Computed values

formula, space group, case, theory, remark, result, observed
SrGe2, P-3m1, electrons, HSE06 + SOC, -, 900 K Seebeck coefficient when doped to 1e+18 carriers per cubic centimeter -41 μV K⁻¹; 900 K Seebeck coefficient when doped to 1e+19 carriers per cubic centimeter -42 μV K⁻¹; 900 K Seebeck coefficient when doped to 1e+20 carriers per cubic centimeter -51 μV K⁻¹; 900 K Seebeck coefficient when doped to 1e+21 carriers per cubic centimeter -73 μV K⁻¹, -
Bi2 O2 Sr2 Te3, C2/m, "neutral Te vacancy (4-fold site), pure-element reservoirs, 27-atom supercell", r2SCAN+SOC, doubtful: it includes the strain energy of another functional's geometry, formation enthalpy 1.56 eV, -
wolframite-type magnesium molybdate, -, Mg-site Gd, r2SCAN with HSE06 band edges, further charges may be stable, "0–0 transition energy for hole capture starting from charge state 0 3.17 eV; relaxation energy E_rel (hole capture, initial charge 0) 0.75 eV; average phonon energy ⟨ħω⟩ for hole trapping at a defect of charge 0 80 meV; lower limit of the Huang-Rhys parameter for hole capture at q = 0 9.4; classical barrier ΔEb for non-radiative hole capture in the 0 charge state 1.97 eV; PL band maximum ħω_max for radiative capture of a VBM hole in charge state 0 2.43 eV", -
Ca1 Ga1 In1 O4, Pnma, -, hybrid DFT (HSE06), -, calculated minimum vertical gap between the valence and conduction bands 3.91 eV; ρ 5.18 g cm⁻³; formation energy ΔEcp relative to the most competing phases 20 meV atom⁻¹, -
Ir3 O8 Sr2, C2/m, -, PBEsol+U, without LO-TO splitting, ω_max(Γ) 641 cm^-1, -
Cl1 Ga48 Ir16, Fmmm, spin-restricted, DFT (r2SCAN), -, volume 17.4 Å³ per atom, -
Ce1 Na2 Pa1 Se4, P2/m, -, r2SCAN+rVV10, -, distance to the convex hull 37 meV atom⁻¹; cohesive energy Ec 4.74 eV/atom; ρ 5.71 g cm⁻³; formation energy with SOC -1.694 eV/atom, -
As3 Cd2 P1 Si2, C2, T = 300 K, DFT (r2SCAN), -, third- to second-order force ratio F3/F2 in percent at classical thermal displacements 18; percentage contribution of four-phonon processes to the scattering of heat-carrying phonons 13; wave-like tunneling share of κL in percent 1, -
TiFeRhSn, F-43m, -, DFT (r2SCAN), -, reflectance at a wavelength of 450 nm 53 %; reflectance at a wavelength of 550 nm 50 %; reflectance at a wavelength of 633 nm 45 %; reflectance at a wavelength of 650 nm 46 %, -
Cu2 Li1 S4 Sb1, I-42m, -, DFT (r2SCAN), -, me* (DOS) 0.18 m_e; Nc at 300 K 1.9e+18 per cm³; energy difference between the first and second conduction bands 1.60 eV; valence-band hole effective mass 0.84 m_e; hole DOS mass mdh 1.9 m_e; valence band effective density of states Nv at 300 K 6.4e+19 per cm³, -
Ag2 S3 Si1, Cmc21, -, GW (G0W0 from r2SCAN), -, calculated band gap 2.48 eV, -
Al1 In3 Mn6 Sn2 Zr1, P-6m2, -, DFT-PBEsol, -, volume 16.2 Å³ per atom, -
low-temperature germanium(IV) sulfide, Fdd2, -, r2SCAN+rVV10 and r2SCAN, -, maximum squared thickness-shear coupling factor 0.8 %; maximum effective transverse piezoelectric stress constant of a clamped thin film 0.08 C/m²; maximum thin-film energy harvesting figure of merit 0.1 GPa, -
Ni5 Pd1 Se8, F-43m, -, DFT (r2SCAN), "metallic, and in good metals electrons carry most of the heat", bulk-to-shear modulus ratio 3.09; longitudinal sound velocity vL 4.43 km/s; sound velocity vT (shear mode) 2.11 km/s; average sound velocity 2.37 km/s; Debye temperature 268 K; glass limit of κ_lat 0.70 W/(m K), -
Cd1 Cr1 F6 In1, P312, -, DFT-PBEsol, -, me* 1.54 m_e, -
K1 Na2 S4 Ta1, Pmn21, -, r2SCAN+rVV10, -, cohesive energy including spin-orbit coupling 4.27 eV/atom, -
Al1 In1 Ni2, P63/mmc, -, hybrid DFT (HSE06), -, N(E) within ~0.2 eV of EF 0.309 states/eV per atom, -
CaV3O8, C2/m, "O 1s core level, reference: IrO2, in space group 136", DFT (r2SCAN), -, initial-state contribution to the core-level shift -1.78 eV, -
MgZnO2, R-3m, holes, r2SCAN + SOC, -, 600 K Seebeck coefficient when doped to 1e+18 carriers per cubic centimeter 867 μV K⁻¹; 600 K Seebeck coefficient when doped to 1e+19 carriers per cubic centimeter 669 μV K⁻¹; 600 K Seebeck coefficient when doped to 1e+20 carriers per cubic centimeter 472 μV K⁻¹; 600 K Seebeck coefficient when doped to 1e+21 carriers per cubic centimeter 284 μV K⁻¹, -
AgCN (silver(I) cyanide), P6mm, -, rev-vdW-DF2, -, enthalpy of formation 0.45 eV/atom, "AgCN (R3m): formation enthalpy 146.2 kJ/mol, or 0.50505 eV/atom (298.16 K)"
Ca2Sn3O8, P63mc, at 600 K, DFT (r2SCAN), -, 50% quantile of the κL-weighted phonon frequency distribution for a 100 nm grain size 72 cm^-1; 90% quantile of the κL-weighted phonon frequency distribution for a 100 nm grain size 240 cm^-1, -
AgH2OCl, Pmma, -, DFT (r2SCAN), -, maximum distance from Cl to its first-shell neighbors 2.230 Å, -
Ba1 Cu6 Ge2, P4/mmm, -, DFT (r2SCAN), -, enthalpy of formation -0.14 eV/atom, -
Cu2 Mn1 O4 Sb1, P-3m1, -, r2SCAN+U, -, Mn NQCC (absolute value) 33.4 MHz; highest Mn NQR frequency 10.0 MHz; electric field gradient Vzz at Sb 4.86 ×10²¹ V/m²; antimony electric field gradient (EFG) asymmetry parameter 0.00; Sb NQCC (absolute value) 63.8 MHz; highest Sb NQR frequency 19.1 MHz, -
Cu1 S3 Sc1 Sr1, Cmcm, -, r2SCAN + SOC, "The undoped crystal's own electrons and holes change the coefficient by 10 μV/K or more up to 10¹⁸ per cm³ at 900 K, and the second set's often at heavier doping and lower temperature too. Those values hang on the gap, and on giving electrons and holes the same relaxation time. r2SCAN usually makes a gap too narrow", a-axis electrical conductivity per relaxation time σ/τ of the undoped material at 600 K 0.00012 ×10¹⁸ per Ω m s; a-axis electrical conductivity per relaxation time σ/τ of the undoped material at 900 K 0.0094 ×10¹⁸ per Ω m s; intrinsic b-axis conductivity per unit relaxation time (σb/τ) at T = 600 K 3.3e-05 ×10¹⁸ per Ω m s; intrinsic b-axis conductivity per unit relaxation time (σb/τ) at T = 900 K 0.0025 ×10¹⁸ per Ω m s; undoped electrical conductivity over relaxation time along the c axis at 600 K 4.5e-05 ×10¹⁸ per Ω m s; undoped electrical conductivity over relaxation time along the c axis at 900 K 0.0038 ×10¹⁸ per Ω m s, -
Y3AgGa2, P4/mmm, -, DFT (r2SCAN), -, average Y Bader charge 1.51 e; average Ag Bader charge -1.45 e; average Ga Bader charge -1.54 e, -
In1 Mg2 N4 P1, Pmn21, -, DFT (r2SCAN), -, switching energy barrier ΔE (upper limit) 352 meV atom⁻¹; ideal polarisation reversal field (upper limit) 64.7 MV/cm; E_nonpolar − E_polar 352 meV atom⁻¹, -
Ag5 Ni2, C2/m, -, DFT (r2SCAN), -, wavenumber of the lowest-lying optical phonon at the Brillouin zone centre (negative if imaginary) 74.52 cm^-1, -
Cu1 Pd2 Sr3, P-3m1, (11-20) surface, DFT (r2SCAN), -, electron work function 2.38 eV, -
KLiPdF6, P312, on the lattice of RbLiPdF6, mBEEF, -, calculated band gap 3.05 eV, -
YTiRh2, P4/mmm, -, DFT (r2SCAN), -, average Y Bader charge 1.54 e; average Ti Bader charge 1.50 e; average Rh Bader charge -1.52 e, -
TaMoN(001) [P4/nmm] on a Sc2Se3(001) [Fddd] substrate, -, -, r2SCAN+rVV10, this method failed a lab check: work of separation, separation work 0.814 J m⁻², -